Calculated properties

tetragonal ScZrSn [P4/nmm, tetragonal]
functional: r2SCAN
remark: metallic, and in good metals electrons carry most of the heat
bulk-to-shear modulus ratio: 2.37
longitudinal speed of sound: 4.69 km s⁻¹
shear sound velocity: 2.44 km s⁻¹
mean acoustic wave velocity: 2.73 km s⁻¹
T_Debye: 283 K
minimum lattice thermal conductivity κ_min: 0.64 W/mK

monoclinic HfSeS [P21/m, monoclinic]
functional: r2SCAN+rVV10
bulk-to-shear modulus ratio: 1.41
longitudinal speed of sound: 3.21 km s⁻¹
shear sound velocity: 1.94 km s⁻¹
mean acoustic wave velocity: 2.14 km s⁻¹
T_Debye: 221 K
minimum lattice thermal conductivity κ_min: 0.47 W/mK

monoclinic BaPbHgO2Br2 [Cm, monoclinic]
functional: r2SCAN+rVV10
bulk-to-shear modulus ratio: 2.35
longitudinal speed of sound: 2.92 km s⁻¹
shear sound velocity: 1.52 km s⁻¹
mean acoustic wave velocity: 1.70 km s⁻¹
T_Debye: 174 K
minimum lattice thermal conductivity κ_min: 0.39 W/mK

rhombohedral MnIr2Al4 [R-3m, rhombohedral]
functional: r2SCAN
remark: metallic, and in good metals electrons carry most of the heat
bulk-to-shear modulus ratio: 1.96
longitudinal speed of sound: 5.70 km s⁻¹
shear sound velocity: 3.14 km s⁻¹
mean acoustic wave velocity: 3.50 km s⁻¹
T_Debye: 424 K
minimum lattice thermal conductivity κ_min: 1.1 W/mK